First-principles data

| compound | symmetry | case | functional | result |
|---|---|---|---|---|
| rock-salt gadolinium monophosphide(100) surface | - | - | RPBE | RPBE adsorption energy of H 0.45 eV; CH3 adsorption energy using the revised PBE functional of Hammer, Hansen and Nørskov 1.44 eV; relative adsorption energy E_ad(H) − E_ad(CH3) at the RPBE level -0.99 eV |
| full-Heusler FeCo2Si(110) surface | - | - | RPBE | RPBE adsorption energy of H -0.57 eV; CH3 adsorption energy using the revised PBE functional of Hammer, Hansen and Nørskov 0.69 eV; relative adsorption energy E_ad(H) − E_ad(CH3) at the RPBE level -1.26 eV |
| tetragonal Ti5Te4(110) surface | I4/m | - | RPBE | RPBE adsorption energy of H -0.47 eV |
| YPtIn | P-62m | (11-21) surface | RPBE | RPBE adsorption energy of H -0.38 eV |
| tetragonal RuUSb2(001) surface | P4/nmm | - | RPBE | RPBE adsorption energy of H 0.49 eV; CO adsorption energy using the revised PBE functional of Hammer, Hansen and Nørskov -0.69 eV; relative adsorption energy E_ad(H) − E_ad(CO) at the RPBE level 1.18 eV |
| Zr4In5N3 | P-3m1 | (0001) surface | RPBE | RPBE adsorption energy of H 0.78 eV |
| tetragonal CuZrGeAs(112) surface | P4/nmm | - | RPBE | RPBE adsorption energy of H -0.45 eV; RPBE adsorption energy of N 0.03 eV; hydrogen adsorption energy minus nitrogen adsorption energy calculated with the RPBE functional -0.48 eV |
| C49 zirconium disilicide(010) surface | - | - | RPBE | RPBE adsorption energy of H -0.18 eV; RPBE adsorption energy of N -0.53 eV; hydrogen adsorption energy minus nitrogen adsorption energy calculated with the RPBE functional 0.35 eV |